Computed values

| formula | space group | method | plasma frequency [eV] | root mean square (RMS) electron velocity on the Fermi surface [×10⁵ m/s] | ρλ [×10⁻¹⁶ Ω m²] | minimum plasma frequency [eV] | plasma frequency along the direction where it is highest [eV] | ρλ product along the best axis [×10⁻¹⁶ Ω m²] |
|---|---|---|---|---|---|---|---|---|
| orthorhombic Li5Sr2Ag5 | Pmmm, No. 47 | r2SCAN | 4.54 | 6.92 | 17.4 | 4.07 | 5.26 | 13.6 |
| tetragonal SrCu4Zn8 | I4/mmm, No. 139 | r2SCAN | 5.35 | 6.50 | 12.4 | 5.24 | 5.56 | 10.9 |